Computed values

## VSn4S10 [P-3m1]
r2SCAN+D3(BJ) results
cell volume: 329.1 Å³
number of formula units Z: 1

## antiperovskite SnSr3O
GGA-PBEsol results
conventional cell volume: 132.6 Å³
number of formula units Z: 1